First-principles data

yttrium copper scandium sulfide (YCu2ScS4) in P2_1/m, No. 11 / r²SCAN / cell volume (Z = 2) 311.2 Å³
Lu-Pd-Zn compound LuPdZn2 in Cmcm, No. 63 / r²SCAN / cell volume (16 atoms) 279.5 Å³
GeSiTi2 in Pmma, No. 51 / SCAN / volume of the conventional unit cell (8 atoms) 137.7 Å³
AsB3O6 in C2, No. 5 / GGA-PBEsol / volume of the conventional unit cell 218.7 Å³ / number of formula units Z 2
ScPb2BiO6 in Pmm2 / r²SCAN / unit cell volume 145.8 Å³ / number of atoms in the cell 10
Y-Fe compound YFe3 in R-3m, No. 166 / RPBE / cell volume V (hexagonal axes) 572.8 Å³ / number of formula units Z 9
Mo-Al compound MoAl5 in P6_322, No. 182 / PET-OMat-S (machine-learned potential) / conventional cell volume (Z = 2) 184.5 Å³
Al5As3Se3 in Pmm2 / r²SCAN / cell volume V 264.4 Å³ / number of atoms in the cell 11